Q: What does r²SCAN give for indium gallium oxide (InGa3O6) (R3)?
A: The net magnetic moment is 0.00 μB/atom.

Task: estimate the r²SCAN result for ZnO (R3m).
Answer: largest Pockels coefficient 4.18 pm/V, largest n3r 39.2 pm/V and largest n3r over the permittivity along the field 4.12 pm/V